Calculated properties

Compound  Symmetry  Case  Functional  Remark  Result
NiRh2W  I4/mmm  -  PBEsol  -  formation energy -0.21 eV per atom
Al2S3Y  P-3m1  -  r2SCAN  -  lowest optical phonon at the zone centre (negative if imaginary) 114.4 cm⁻¹
AgCu3Pd2  P4/mmm  -  r2SCAN  -  lowest optical phonon at the zone centre (negative if imaginary) 100.9 cm⁻¹
NiSiTa  F-43m  -1% biaxial strain parallel to (001)  MACE-MPA-0 (machine-learned potential)  -  volume 14.8 Å³ per atom
AgInO4Pt  Imma  -  r2SCAN  -  mean Bader charge (Ag) 0.69 e; mean Bader charge (Pt) 1.56 e; mean Bader charge (In) 1.92 e; mean Bader charge (O) -1.04 e
O3W  P2_1/c  neutral oxygen-site vacancy, 4e site (0.25, 0.18, 0.49), under O-rich conditions  r2SCAN  -  change of net moment 0.0 μB
PdAg7  Fm-3m  -  r2SCAN  -  lowest optical phonon at the zone centre (negative if imaginary) 72.73 cm⁻¹
BCa3Ir2  C2/c  neutral calcium-on-iridium antisite defect, 24-atom supercell, referenced to the pure elements  r2SCAN  -  formation energy 3.11 eV
monoclinic HfO2  P2_1/c  fluorine dopant on an oxygen site  HSE06  -  transition level above valence band (+1/0) 5.53 eV; transition level below conduction band (+1/0) 0.16 eV; transition level above valence band (0/-1) 5.65 eV; transition level below conduction band (0/-1) 0.04 eV
wurtzite InAs  P63mc  -  r2SCAN + SOC  The undoped crystal's own electrons and holes change the coefficient by 10 μV/K or more up to 10¹⁸ per cm³ at 300 K, up to 10¹⁹ at 600 K and up to 10¹⁹ at 900 K, and the second set's often at heavier doping and lower temperature too. Those values, of which some even have their sign reversed, hang on the gap, and on giving electrons and holes the same relaxation time. r2SCAN usually makes a gap too narrow. HSE06 gives these bands a gap of 0.36 eV  undoped conductivity over relaxation time (a, 300 K) 0.093 ×10¹⁸ per Ω m s; undoped conductivity over relaxation time (a, 600 K) 0.56 ×10¹⁸ per Ω m s; undoped conductivity over relaxation time (a, 900 K) 1.3 ×10¹⁸ per Ω m s; undoped conductivity over relaxation time (c, 300 K) 0.083 ×10¹⁸ per Ω m s; undoped conductivity over relaxation time (c, 600 K) 0.54 ×10¹⁸ per Ω m s; undoped conductivity over relaxation time (c, 900 K) 1.3 ×10¹⁸ per Ω m s
NaBa3BiO6  R-3c  holes  r2SCAN + SOC  -  highest power factor over relaxation time (300 K) 11 ×10¹⁰ W/(m K² s); highest power factor over relaxation time (600 K) 14 ×10¹⁰ W/(m K² s); highest power factor over relaxation time (900 K) 15 ×10¹⁰ W/(m K² s)
InMg2O6Sb  R3  -  r2SCAN  -  mean on site force constant (Mg) 172 N/m; mean on site force constant (In) 274 N/m; mean on site force constant (Sb) 583 N/m; mean on site force constant (O) 222 N/m